Task: estimate the r2SCAN+rVV10 result for a-Ge–As–Se (32 at.% Ge, 29 at.% As and 39 at.% Se) (remark: a learned potential made the glass).
Answer: high-frequency dielectric constant 10.7 and total static dielectric constant 15.7

Task: estimate the DFT (r2SCAN) result for intermetallic PdAg6Au5 (C2/m).
Answer: ⟨ε_2^inter⟩ (800–2500 nm) 11

Task: estimate the DFT (r2SCAN) result for perovskite-type copper(II) tantalate (Pmmm) (T = 300 K).
Answer: third-order anharmonic force in classically sampled thermal configurations as a percent of the harmonic force 15, four-phonon percentage of the total scattering rate of heat-carrying phonons 8 and percentage contribution of tunneling to thermal conductivity 6

Q: What does DFT (r2SCAN) give for intermetallic Sr2AuIn2 (Amm2)?
A: The enthalpy of formation is -0.62 eV per atom.

Q: What does r2SCAN+rVV10 give for a-AlSiBZrOx (Al:Si:B:Zr = 48:24:19:9) (remark: a learned potential made the glass)?
A: The Cahill-Watson-Pohl minimum thermal conductivity at T = 300 K is 1.2 W m⁻¹ K⁻¹, the Cahill–Pohl κ_min in the high-temperature limit is 1.4 W m⁻¹ K⁻¹, the longitudinal speed of sound is 6.39 km/s and the transverse sound velocity is 3.63 km/s.

Task: estimate the M11 result for calcium cadmium selenide (CaCd5Se6) (C2/m).
Answer: calculated E_g (direct) 5.924 eV

Q: What does r2SCAN+rVV10 give for RbPuSnS3 (P21/m)?
A: The shortest Sn–S bond length is 2.52 Å, the shortest Pu–S bond length is 2.75 Å and the shortest Rb–S bond length is 3.34 Å.

Q: What does DFT (r2SCAN) give for intermetallic Ti3Pt (Pm-3n) (strained +3% in shear between [001] and [110])?
A: The mean distance to the closest neighbouring atom is 2.577 Å, the minimum first-shell distance around Ti is 2.511 Å and the distance from titanium to the furthest atom in its first coordination sphere is 3.110 Å.

Task: estimate the hybrid DFT (HSE06) result for the S vacancy paired with the Mo vacancy (V_{S}–V_{Mo}) in molybdenite (moly disulfide) (P6_3/mmc) (remark: a lower state of v_Mo–v_S(-1) may be missing).
Answer: (0/-) charge transition level above the VBM 0.20 eV, (0/-) charge transition level below the CBM 1.23 eV, (-/2-) charge transition level above the VBM 0.87 eV and (-/2-) charge transition level below the CBM 0.56 eV

Task: estimate the DFT-PBEsol result for intermetallic Cu4Al(100) (I4/m) (d_slab = 8.6 Å).
Answer: calculated bandgap energy 0.00 eV

Q: What does DFT (r2SCAN) give for MnPd4 (P-1) (+1% uniaxial strain along [010], other dimensions held)?
A: The mean distance to the closest neighbouring atom is 2.754 Å, the minimum first-shell distance around Pd is 2.753 Å and the distance from palladium to the furthest atom in its first coordination sphere is 2.796 Å.

Q: What does r2SCAN with spin–orbit coupling give for holes in intermetallic BaPb (Cmcm) (remark: The undoped crystal's own electrons and holes change the coefficient by 10 μV/K or more up to 10²¹ per cm³ at 300 K, up to 10²¹ at 600 K and up to 10²¹ at 900 K, and the second set's often at heavier doping and lower temperature too. Those values, of which some even have their sign reversed, hang on the overlap, and on giving electrons and holes the same relaxation time. r2SCAN can close a real gap. HSE06 gives these bands no gap)?
A: The Seebeck coefficient at 600 K and a carrier concentration of 1e+18 cm⁻³ is -15 uV/K, the Seebeck coefficient at 600 K and a carrier concentration of 1e+19 cm⁻³ is -15 uV/K, the Seebeck coefficient at 600 K and a carrier concentration of 1e+20 cm⁻³ is -14 uV/K and the Seebeck coefficient at 600 K and a carrier concentration of 1e+21 cm⁻³ is -2 uV/K.

Task: estimate the DFT (r2SCAN) result for intermetallic Sc2Ni3Pt3 (Pmmm).
Answer: partial DOS of Sc 3d states at E_F per eV and Sc atom 0.17, partial DOS of Ni 3d states at E_F per eV and Ni atom 0.82 and partial DOS of Pt 5d states at E_F per eV and Pt atom 0.27

Q: What does DFT (r2SCAN) give for Cu2TiVMo2O12 (P1)?
A: The magnetic moment is 0.06 μB per atom.

Q: What does DFT (r2SCAN) give for Zr6PTe2 (P-62m)?
A: The crystallographic density D_x is 7.26 g/cm³.

Q: What does DFT (r2SCAN) give for pyrochlore neodymium tin oxide (remark: 4f moments left out)?
A: The magnetic moment is 0.00 μB per atom.

Task: estimate the r2SCAN+rVV10 result for a film of LiF(100) on AlGaAs2(001) [zincblende (100)].
Answer: ideal work of separation (W_sep) 0.347 J/m^2, shortest interatomic distance across the interface 2.20 Å and interface dipole Δ -1.58 eV

Task: estimate the r2SCAN+D3(BJ) result for intermetallic AlGa (Amm2) (superlattice with 3/3 periodicity).
Answer: DOS near E_F (about ±0.4 eV) 0.361 states/eV per atom

Task: estimate the r2SCAN+rVV10 shifted to the HSE06 gap result for Rb2VPoSe2 (C2/m).
Answer: index of refraction along b at a wavelength of 589 nm 2.20, RI at 589 nm (almost normal to the bc plane) 2.59 and refractive index at 589 nm at 9° to the c axis 3.01

Task: estimate the r2SCAN+U result for iron gallium fluoride (FeGaF6) (R-3) (T = 600 K).
Answer: a-axis κ_ph within one 100 nm crystallite 3.3 W m⁻¹ K⁻¹, lattice thermal conductivity κ_L of an individual 100 nm crystallite along the b axis 3.3 W m⁻¹ K⁻¹ and c-axis κ_ph within one 100 nm crystallite 4.4 W m⁻¹ K⁻¹

Q: What does DFT (r2SCAN) give for Y4MnOS6 (P63mc)?
A: The mean atoms-in-molecules (AIM) charge on Y is 2.07 e, the mean atoms-in-molecules (AIM) charge on Mn is 1.20 e, the mean atoms-in-molecules (AIM) charge on O is -1.45 e and the mean atoms-in-molecules (AIM) charge on S is -1.34 e.

Q: What does DFT (r2SCAN) give for Zn3V2TeO10 (P2_1/c)?
A: The C44 is 26.5 GPa, the C55 is 26.2 GPa, the C66 is 23.1 GPa, the C15 is 5.3 GPa, the C25 is 5.9 GPa and the C35 is -3.6 GPa.

Task: estimate the r2SCAN with HSE06 band edges result for Ge on Si's site in SiB3 (Imma) (site 8i at 0.23 0.25 0.56, in the growth that favours it most).
Answer: defect formation energy of the 0 charge state for E_F at the valence band edge 0.06 eV

Task: estimate the r2SCAN+rVV10 result for Mg4GeSe6 (Cc).
Answer: atomic volume 25.1 Å^3/atom